When a film of rhombohedral RbTbS₂ (101̄4) on cubic BaSnO₃ (110) is calculated with r²SCAN+rVV10 with HSE06 band edges (remark: 4f levels left out), the valence offset (film less substrate) is 2.30 eV and the conduction offset (film less substrate) is 2.84 eV.

We ran r²SCAN+rVV10 with HSE06 band edges on F-43m BP(110) on Fm-3m YN(100) and found that its valence offset (film less substrate) is -0.71 eV and its conduction offset (film less substrate) is 0.17 eV.